Simulation summary

compound	theory	result
Cs2TeBr6(100)/PtS(101) heterojunction	r²SCAN+rVV10 with HSE06 band edges	ΔE_v (Cs2TeBr6 relative to PtS) -1.47 eV; ΔE_c (Cs2TeBr6 relative to PtS) -0.60 eV
Pn-3m SiC2N4(111) on R-3c Al2O3(0001)	r²SCAN+rVV10 with HSE06 band edges	ΔE_v (SiC2N4 relative to Al2O3) 0.416 eV; ΔE_c (SiC2N4 relative to Al2O3) -2.22 eV